Simulation summary

Within r2SCAN meta-GGA, MnGeO3 in C2/c (remark: not the ground state) is found to have a total magnetic moment of 5.0 μB per formula unit.
Within r²SCAN+U, orthorhombic Cs2CuO2 in Immm is found to have a magnetic moment of 0.00 μB/formula unit.
Within r2SCAN meta-GGA, monoclinic GeSi2As3 in C2/m is found to have a magnetic moment of 0.00 μB/formula unit.
Within BEEF-vdW, orthorhombic HfZr3Co4 in Pmmm (remark: doubtful) is found to have a total magnetization of 3.28 μB per formula unit.
Within optB86b-vdW, orthorhombic Li4ZnN2 in Immm is found to have a net moment of 0.00 μB/formula unit.
Within r2SCAN meta-GGA, rhombohedral Sm2SeF4 in R-3m (remark: 4f moments left out) is found to have a magnetic moment of 0.00 μB/formula unit.
Within r²SCAN+rVV10, monoclinic Sn4TeS3 in Pm is found to have a total magnetic moment per formula unit of 0.00 μB.
Within r2SCAN meta-GGA, CdSe in P3221 is found to have a total magnetization of 0.00 μB per formula unit.
trigonal Re3Pd2 in P-3m1 was studied in BEEF-vdW, where its total magnetization equals 0.00 μB per formula unit.
Within HSE06 hybrid DFT, cubic lanthanum orthoferrite (LaFeO3) in Pm-3m (remark: another spin order may be lower) is found to have a total magnetic moment per formula unit of 4.98 μB.
tolovkite (IrSbS) in P213 was studied in r²SCAN+rVV10, where its net magnetic moment equals 0.00 μB per formula unit.
Within r²SCAN+rVV10, hexagonal GaHf3N2 in P63/mmc is found to have a total magnetic moment per formula unit of 0.00 Bohr magnetons.
Within r2SCAN meta-GGA, trigonal KBa3Sr4Ir4Ta4O24 in P-3m1 (remark: the magnetic order is undecided) is found to have a total spin moment of 1.00 μB/formula unit.
Within r²SCAN+D4, trigonal Al2GeS2 in P-3m1 is found to have a net moment of 0.00 μB/formula unit.
Within r2SCAN meta-GGA, orthorhombic Pd14CuAl in Amm2 is found to have a net magnetic moment of 3.26 μB per formula unit.
Within DFT (PBEsol), tetragonal Fe5Ga4Si in P4/mmm (remark: another spin order may be lower) is found to have a total magnetic moment per formula unit of 2.16 μB.
Within r2SCAN meta-GGA, Sc5Zr2WN8 in C2/m is found to have a total magnetic moment of 0.00 μB per formula unit.
Within HSE06+D3, monoclinic CsMo2O4F5 in C2/c is found to have a magnetic moment per formula unit of 0.00 μB.
Within HSE06 hybrid DFT, monoclinic MgMn2Cl6 in C2/m (remark: not the ground state) is found to have a total magnetic moment per formula unit of 10.00 μB.
Within r²SCAN+rVV10, tetragonal Mn4Co3Ni in I4/mmm is found to have a total magnetic moment of 17.11 μB per formula unit.
Within r2SCAN meta-GGA, tetragonal Mn3Fe2 in P4/mmm (remark: doubtful: it relaxed to a cell whose proportions differ from the given one's by over 8%; another spin order may be lower) is found to have a total magnetic moment per formula unit of 12.35 Bohr magnetons.
Within mBEEF, orthorhombic CsRbMgMnF6 in Pmmm (remark: another spin order may be lower) is found to have a magnetic moment per formula unit of 5.0 μB.
Ti3P-type Ta3Si was studied in r2SCAN meta-GGA, where its magnetic moment equals 0.00 μB per formula unit.
orthorhombic MgCdSb4 in C2221 was studied in r²SCAN+rVV10, where its magnetic moment per formula unit equals 0.00 μB.
tetragonal TmMn2Ge2 in I4/mmm was studied in LDA+U (remark: other calculations of this phase find no net moment), where its total spin moment equals 4.76 μB per formula unit.
CsCrCl3 in C2/c was studied in r2SCAN meta-GGA, where its total magnetization equals 0.00 μB per formula unit.
Within r²SCAN+U, SrMgFe2Ti2(PO4)6 in R3 is found to have a net moment per formula unit of 0.00 μB.
Within r²SCAN+rVV10, tetragonal CaB2C2 in P4/mbm is found to have a net moment of 0.00 μB/formula unit.
triclinic RbMnAs2O7 in P-1 was studied in r²SCAN+U, where its magnetic moment equals 0.00 μB/formula unit.
orthorhombic NaCaP in Amm2 was studied in r2SCAN meta-GGA, where its total spin moment equals 0.00 μB/formula unit.
Within r2SCAN meta-GGA, rhombohedral NbFeC2 in R-3m is found to have a magnetic moment of 0.00 μB per formula unit.
TiSn2O6 in Cmm2 was studied in HSE06 hybrid DFT, where its magnetic moment equals 0.00 μB per formula unit.